Q: What does DFT (r2SCAN) give for tetragonal RhTaO4 (I4_1md)?
A: The strongest infrared line wavenumber is 456 1/cm, the absolute infrared intensity of the most intense band is 1408 km/mol, the sum of IR intensities is 6305 km/mol and the maximum polar LO phonon wavenumber is 819 1/cm.

Q: What does r²SCAN+rVV10 give for PbInCl3 (R-3)?
A: The V/N is 30.0 A^3/atom.